Task: estimate the r2SCAN result for 1T-PdSe2 (space group P-3m1) (+1% uniaxial strain along [0001]).
Answer: lowest ω_opt(Γ) (< 0 if imaginary) 137.7 1/cm

Task: estimate the PET-OMAD-S+D3(BJ) (machine-learned potential) result for BaCa3ZnTe5 (space group Cm).
Answer: lowest ω_opt(Γ) (< 0 if imaginary) 25.18 1/cm

Q: What does PET-MAD-S 1.6 (machine-learned potential) give for TiNbRu3Al (space group Amm2)?
A: The lowest ω_opt(Γ) (< 0 if imaginary) is 124.7 1/cm.

Task: estimate the PBEsol result for AgGa4AlS8 (space group P-42m, no. 111) (constrained to the AgGa4AlSe8 lattice).
Answer: lowest ω_opt(Γ) (< 0 if imaginary) 47.14 1/cm

Q: What does r2SCAN give for RbAu2PSe4 (space group I222, no. 23)?
A: The lowest ω_opt(Γ) (< 0 if imaginary) is 14.75 1/cm.

Task: estimate the HSE06+D3(BJ) result for ordered InSe0.75S0.25 (space group R3m, no. 160) (+1% uniaxial strain parallel to [11-20]).
Answer: lowest ω_opt(Γ) (< 0 if imaginary) 22.45 1/cm

Task: estimate the PBEsol result for ZrSn2C3 (space group Imm2, no. 44).
Answer: lowest ω_opt(Γ) (< 0 if imaginary) 117.0 1/cm

Task: estimate the PBEsol result for Al6N4PAs (space group P3m1).
Answer: lowest ω_opt(Γ) (< 0 if imaginary) 36.00 1/cm

Task: estimate the PBEsol result for BaSr2CaO4 (space group Cmmm).
Answer: lowest ω_opt(Γ) (< 0 if imaginary) 81.78 1/cm, mean electronic dielectric constant ε_∞ 4.044 and isotropically averaged refractive index n(λ → ∞) 2.011

Q: What does PBEsol give for LiCuGa2O4 (space group P-6m2, no. 187)?
A: The lowest ω_opt(Γ) (< 0 if imaginary) is -207.8 1/cm.

Task: estimate the PBEsol result for ReAlPb (space group P4/nmm, no. 129).
Answer: lowest ω_opt(Γ) (< 0 if imaginary) 46.43 1/cm

Task: estimate the PBEsol result for Mn2RuC6N6 (space group P-31m, no. 162) (remark: not the ground state).
Answer: lowest ω_opt(Γ) (< 0 if imaginary) 118.3 1/cm